Calculated properties

| formula | space group | method | energy of formation [eV per atom] |
|---|---|---|---|
| LaN3 | Fmmm | PBE | -0.5 |
| Zr2Fe12P7 | P-6, No. 174 | r2SCAN | -0.6 |